DFT results

orthorhombic InTa2Se2S2 (#44); PET-OMAD-S (machine-learned potential); conventional cell volume (14 atoms) 306.8 Å³; volume per atom 21.92 Å³
hexagonal common salt (#194); PBE+D3(BJ); conventional cell volume 108.9 Å³; number of formula units Z 2
TiNbAl2 (P4/mmm); PBEsol; conventional cell volume (4 atoms) 64.00 Å³
orthorhombic Ti-Nb-Zn compound Ti3Nb2Zn3 (#71); r2SCAN; conventional cell volume (16 atoms) 258.7 Å³; volume per atom 16.17 Å³
chalcopyrite Ga2PAs (I-42d); PET-OMAD-S (machine-learned potential); conventional cell volume (16 atoms) 341.6 Å³
rhombohedral Mg3Zn2O5 (magnesium zinc oxide) (#166); SevenNet-l3i5+D3(BJ) (machine-learned potential); conventional cell volume (hexagonal axes) 287.2 Å³; number of formula units Z 3; volume per atom 9.574 Å³
TiTaCN (P31m); LAK; conventional cell volume 141.0 Å³; number of atoms in the cell 12
Pd2AuZn (P4/mmm); r2SCAN; conventional cell volume 60.96 Å³; number of formula units Z 1
cubic CuCs2SbBr6 (#225); HSEsol; conventional cell volume 1270 Å³; number of atoms in the cell 40
H-phase AlTi2N; BLYP; conventional cell volume (Z = 2) 109.3 Å³; volume per atom 13.66 Å³
cubic Zr-Mo-Sn compound Zr6MoSn (#200); r2SCAN; conventional cell volume (8 atoms) 172.8 Å³
trigonal Bi2Se2ICl (#156); r2SCAN+rVV10; conventional cell volume 192.7 Å³; number of formula units Z 1